r2SCAN meta-GGA predicts that TiTa2Ir9 in P4/mmm has an average interband ε₂ between 800 and 2500 nm of 27.
PBE0 predicts that the F(O)–Y(Hf) pair in hafnium(IV) silicate in I41/amd, no. 141 has a transition level ε(1+/0) measured from the VBM of 0.39 eV.
r2SCAN meta-GGA gives Zr6PtC4 in Cmcm a cell volume per atom of 15.2 Å3/atom.
r2SCAN meta-GGA gives K3Y(BO3)2 in P-3m1, no. 164 an E_above_hull of 6 meV per atom, an E_coh of 5.70 eV/atom and a ρ of 2.99 g/cc.
r²SCAN+DMFT at 600 K with a fixed double counting predicts that Hf2MnIr in Fm-3m, no. 225 (double counting: fixed, bands: r2scan, kelvin: 600) has a relative DMFT spectral weight of the magnetic ions at the poorer gap edge (taken as 0 for no gap or a gap set by a wide band) of 0.00 %.
r2SCAN meta-GGA predicts that Pb4Zr2Ta2O13 in P1 has an E_above_hull of 0.0 meV per atom, an E_coh of 6.23 eV/atom, a ρ of 8.43 g/cc and a SOC-corrected formation energy of -2.580 eV/atom.
r²SCAN with spin–orbit coupling gives RaMgF4 in Cmc21 a VB spin splitting of 0.00 meV and a spin splitting Δ_CB of 0.00 meV.
r2SCAN meta-GGA predicts that YRhGa in Pnma, no. 62 has a ρλ along the worst axis of 23.8 ×10⁻¹⁶ Ω m².
r²SCAN+rVV10 gives Ag2InGaTe4(001) surface in I-4, no. 82 (terminated by a half-occupied layer of Te over AgIn, from the bulk band edges) a surface electron affinity (EA) of 4.02 eV.
r²SCAN+rVV10 gives Y3Bi in P42/n, no. 86 a cell volume per atom of 30.9 Å3/atom.
r²SCAN+rVV10 gives a film of LiCoO2(10-14) on monoclinic Al2O3(100) a work of separation of 2.44 J m⁻², a minimum atom–atom distance between film and substrate of 1.89 Å and an interface dipole (ID) of -0.476 eV.
HSE06 hybrid DFT gives FrLiMoO4 in F-43m a computed band gap of 5.94 eV.